According to r2SCAN meta-GGA, cubic Ru3Sn7 [Im-3m] has an average linear thermal expansion coefficient at 100 K of 7.4 ×10⁻⁶ K⁻¹, an average linear thermal expansion coefficient at 200 K of 9.5 ×10⁻⁶ K⁻¹, an average linear thermal expansion coefficient at room temperature of 10.0 ×10⁻⁶ K⁻¹, an average linear thermal expansion coefficient at 400 K of 10.2 ×10⁻⁶ K⁻¹, an average linear thermal expansion coefficient at 500 K of 10.3 ×10⁻⁶ K⁻¹ and an average linear thermal expansion coefficient at 700 K of 10.4 ×10⁻⁶ K⁻¹.